1. Ti2ZnC [P63/mmc]: DFT-LDA unit cell volume (8 atoms) 103.9 Å³
2. Ca5Pd3 [I4/mcm]: r2SCAN meta-GGA unit cell volume 835.8 Å³, number of atoms in the cell 32, volume per atom 26.12 Å³
3. RbCuZrS₃ [Cmcm, #63]: r²SCANh unit cell volume (Z = 4) 544.8 Å³
4. Cu3Au-type PtNi₃: r2SCAN meta-GGA unit cell volume 47.59 Å³, number of atoms in the cell 4
5. SrBaO₂ [I4₁/amd, #141]: r2SCAN meta-GGA unit cell volume 308.6 Å³, number of formula units Z 4
6. Y₂CuZn [Fm3̄m, #225]: r2SCAN meta-GGA unit cell volume (Z = 4) 347.7 Å³, volume per atom 21.73 Å³
7. Y4Rh3Pd [P4/mmm]: r²SCAN+SOC unit cell volume (8 atoms) 162.3 Å³
8. HfZrPt₂S₈ [C2/m, #12]: r²SCAN+D3(BJ) unit cell volume 494.0 Å³, number of formula units Z 2